{"formula": "Mg4ZnSe5", "sg": "R3m", "xc": "DFT-r2SCAN", "ordinary index of refraction n_o (E ⊥ c)": 2.164, "n (E ∥ c)": 2.132}
{"formula": "Tl₃V₅O₁₄", "sg": "P31m", "xc": "DFT-r2SCAN", "ordinary index of refraction n_o (E ⊥ c)": 2.335, "n (E ∥ c)": 1.994}
{"formula": "RhSF", "sg": "P3m1", "xc": "r2SCAN and r2SCAN+rVV10", "ordinary index of refraction n_o (E ⊥ c)": 3.336, "n (E ∥ c)": 2.015}
{"formula": "BaSc2F8", "sg": "C2", "xc": "DFT-r2SCAN", "RI for light linearly polarised in the direction θ = 27° (from z), φ = 0° (from x)": 1.515, "refractive index for light polarized along the b axis": 1.521, "RI for light linearly polarised in the direction θ = 63° (from z), φ = 180° (from x)": 1.541}
{"formula": "Mg₂Cd₂TeSe₃", "sg": "C2", "xc": "r2SCAN and r2SCAN+rVV10", "RI for light linearly polarised in the direction θ = 63° (from z), φ = 180° (from x)": 2.325, "refractive index for light polarized along the b axis": 2.326, "RI for light linearly polarised in the direction θ = 27° (from z), φ = 0° (from x)": 2.329}
{"formula": "KZn₂(BO₃)Cl₂", "sg": "R32", "xc": "DFT-r2SCAN", "ordinary index of refraction n_o (E ⊥ c)": 1.549, "n (E ∥ c)": 1.547}
{"formula": "CsSiB₃O₇", "sg": "Pna2₁", "xc": "DFT-r2SCAN", "n_a": 1.526, "refractive index for light polarized along the b axis": 1.552, "n (E ∥ c)": 1.577}
{"formula": "WO₂(SeO₃)", "sg": "Cc", "xc": "DFT-r2SCAN", "RI for light linearly polarised in the direction θ = 75° (from z), φ = 0° (from x)": 1.973, "refractive index for light polarized along the b axis": 2.016, "RI for light linearly polarised in the direction θ = 15° (from z), φ = 180° (from x)": 2.303}